First-principles data

According to r2SCAN, InFeNb<sub>2</sub> (space group P4/mmm) has a bulk modulus of 148 GPa. At the PBEsol level, GaCuLa (space group Imm2) shows a bulk modulus of 68 GPa. At the r2SCAN level, Pd<sub>6</sub>SrGe<sub>4</sub> (space group P-6m2) shows a bulk modulus of 136 GPa. Measurements on CdTe (F-43m) find a bulk modulus of 42.4 GPa (cubic, 298 K). At the PBE+D3 level, zincblende cadmium telluride (space group F-43m) shows a bulk modulus of 40 GPa. According to r2SCAN, RhNiTiGe (space group I-4m2) has a bulk modulus of 200 GPa. At the SevenNet-0 (machine-learned potential) level, zinc tantalate (ZnTa<sub>2</sub>O<sub>6</sub>) (space group P4<sub>2</sub>/mnm) shows a bulk modulus of 182 GPa. At the r2SCAN level, Cr<sub>8</sub>Ta<sub>3</sub>Hf (space group P3m1) shows a bulk modulus of 244 GPa. According to r2SCAN, Sc4RuRh3 (space group Pmmm) has a bulk modulus of 152 GPa. According to r2SCAN, CaCN2 (space group Pnma) has a bulk modulus of 65 GPa. According to r2SCAN+rVV10, In<sub>2</sub>CuAgSe<sub>4</sub> (space group I-4) has a bulk modulus of 60 GPa. According to r2SCAN, Zn<sub>2</sub>YLaGe<sub>2</sub> (space group P6<sub>3</sub>/mmc) has a bulk modulus of 80 GPa. According to r2SCAN, SrCa3Ni13 (space group R3m) has a bulk modulus of 106 GPa. According to r2SCAN, GaAl2Sb3 (space group Imm2) has a bulk modulus of 55 GPa. According to MACE-MPA-0 (machine-learned potential), Fe<sub>9</sub>Ge (space group C2/m) has a bulk modulus of 196 GPa. Measurements on Y2O3 (Ia-3) find a bulk modulus of 145 GPa. At the revPBE+D3 level, cubic yttrium oxide shows a bulk modulus of 141 GPa. According to PBEsol, AlB2-type Zn<sub>2</sub>Sc has a bulk modulus of 87 GPa. At the r2SCAN level, MoNiP (space group P-62m) shows a bulk modulus of 256 GPa. At the r2SCAN level, InZn<sub>5</sub>Y<sub>6</sub> (space group Immm) shows a bulk modulus of 65 GPa. According to r2SCAN, ReBa<sub>2</sub>LiN<sub>4</sub> (space group P2<sub>1</sub>/m) has a bulk modulus of 66 GPa. According to r2SCAN, K8Na3Tl13 (space group R-3m) has a bulk modulus of 16 GPa. According to r2SCAN, InTiPt<sub>2</sub> (space group Pmmn) has a bulk modulus of 186 GPa. According to r2SCAN+U, ordered inverse spinel MnMg<sub>2</sub>O<sub>4</sub> has a bulk modulus of 166 GPa. At the r2SCAN+rVV10 level, BaSiAs3 (space group P1) shows a bulk modulus of 32 GPa. At the PET-OMat-S (machine-learned potential) level, SnPt<sub>2</sub>Sc (space group P6<sub>3</sub>/mmc) shows a bulk modulus of 139 GPa.